Simulation summary

r2SCAN gives rhombohedral LaInPO [R-3m] a C11 of 150 GPa, a C12 of 53.5 GPa, a C13 of 47.3 GPa, a C33 of 141 GPa, a C44 of 42.3 GPa and a C14 of -8.7 GPa.

r2SCAN predicts that YRu2SiC [Cmcm] has a bulk modulus B of 195 GPa.

r2SCAN+rVV10 predicts that tetragonal ordered Mg0.25Hg0.75Se [I-42m] has a theoretical band gap of 0.30 eV.

r2SCAN gives Ba2Pt3AgGe4 [P-4m2] a shear elastic modulus of 35.8 GPa, a Young's modulus E of 95.3 GPa, a transverse contraction ratio of 0.33, a density of 9.83 g cm⁻³, a bulk modulus of elasticity of 93.0 GPa and an AU of 0.51.